{"formula": "CoNb2O6", "sg": "C2/m, no. 12", "xc": "r²SCAN+U", "V_zz at the Co nucleus [×10²¹ V/m²]": 8.41, "asymmetry parameter of the electric field gradient at Co": 0.94, "absolute value of eQV_zz/h at the cobalt nucleus [MHz]": 85.4, "highest-frequency Co NQR line [MHz]": 16.6}
{"formula": "Zr5Ga3S", "sg": "P63/mcm, no. 193", "xc": "r²SCAN", "avg. Bader vol. (Zr) [Å3]": 16.2, "avg. Bader vol. (Ga) [Å3]": 24.4, "avg. Bader vol. (S) [Å3]": 18.9}